Cu2 La1 Ni1 (R3m) | PET-OMat-S (machine-learned potential) | unit-cell volume (hexagonal axes, Z = 3) 217.9 Å³
CaRu2S6 (P-31m) | PBEsol | unit-cell volume (Z = 1) 159.4 Å³ | volume per atom 17.71 Å³
Cd1 Mg2 Se3 (Cc) | r2SCAN | unit-cell volume 648.7 Å³ | number of atoms in the cell 24
Ag1 H4 Mo1 N1 Se4 (I$\bar{4}$) | rVV10 | unit-cell volume (22 atoms) 404.7 Å³ | volume per atom 18.39 Å³